Calculated properties

Calculations on the (110) surface plane of VCrAl (I4mm) with r2SCAN meta-GGA yield a WF of 4.75 eV.

Calculations on CoAlSi6 (R-3) with r2SCAN meta-GGA yield an average volume per atom of 15.0 Å³ per atom.

Calculations on NaTiF5 (C2/c) with r2SCAN meta-GGA yield a nearest-neighbour Ti–F distance of 1.83 angstrom and a nearest-neighbour Na–F distance of 2.22 angstrom.

With r2SCAN meta-GGA, we obtain for Nb2FePt (P4/mmm) a Re(ε) at 633 nm of -2.9 and an imaginary part of the relative permittivity at 633 nm of 25.